DFT results

ErZn2 (Imma) by r²SCAN → square root of the mean-square Fermi velocity 0.55 ×10⁶ m/s, electron–phonon coupling-weighted log-average phonon energy ħω_log 11 meV, α²F(ω)/ω-weighted RMS phonon energy 13 meV, λ⟨ω²⟩ 76 meV², λ-weighted median phonon energy 12 meV, maximum phonon energy 26 meV
ordered TiGa0.2Al0.8 (P4/mmm, #123) by r²SCAN → square root of the mean-square Fermi velocity 0.44 ×10⁶ m/s, electron–phonon coupling-weighted log-average phonon energy ħω_log 23 meV, α²F(ω)/ω-weighted RMS phonon energy 26 meV, λ⟨ω²⟩ 260 meV², λ-weighted median phonon energy 23 meV, maximum phonon energy 42 meV